ZrSe2 in R-3m (at 300 K) was studied in r²SCAN+rVV10, where its median heat-carrier speed in the most thermally conductive direction equals 2.4 km s⁻¹ and its median phonon lifetime (heat-carrying modes, κ<sub>max</sub> direction) equals 17 ps. AlB2-type MgB<sub>2</sub> (at 300 K) was studied in r2SCAN, where its median heat-carrier speed in the most thermally conductive direction equals 5.6 km s⁻¹ and its median phonon lifetime (heat-carrying modes, κ<sub>max</sub> direction) equals 4.1 ps. BaRhAsO6 in P312 (at 300 K) was studied in r2SCAN, where its median heat-carrier speed in the most thermally conductive direction equals 2.1 km s⁻¹ and its median phonon lifetime (heat-carrying modes, κ<sub>max</sub> direction) equals 8.9 ps. PtSeS in C2/m (at 600 K) was studied in r²SCAN+rVV10, where its median group speed of heat-carrying modes in the direction of poorest heat conduction equals 0.99 km s⁻¹ and its median relaxation time τ of the heat carriers in the most thermally resistive direction equals 46 ps. YBi<sub>2</sub>O<sub>4</sub>I in P4/mmm, No. 123 (at 600 K) was studied in r2SCAN, where its median group speed of heat-carrying modes in the direction of poorest heat conduction equals 1.6 km s⁻¹ and its median relaxation time τ of the heat carriers in the most thermally resistive direction equals 17 ps. Within r²SCAN+rVV10, MnCr<sub>2</sub>Se<sub>6</sub> in C2/m, No. 12 (at 300 K) is found to have a median group speed of heat-carrying modes in the direction of poorest heat conduction of 0.96 km s⁻¹ and a median relaxation time τ of the heat carriers in the most thermally resistive direction of 28 ps. Within r2SCAN, moganite (SiO<sub>2</sub>) (at 300 K) is found to have a median heat-carrier speed in the most thermally conductive direction of 3.0 km s⁻¹ and a median phonon lifetime (heat-carrying modes, κ<sub>max</sub> direction) of 4.2 ps. HfTe<sub>5</sub> in Cmcm, No. 63 (at 300 K) was studied in r²SCAN+rVV10, where its median group speed of heat-carrying modes in the direction of poorest heat conduction equals 1.4 km s⁻¹ and its median relaxation time τ of the heat carriers in the most thermally resistive direction equals 74 ps.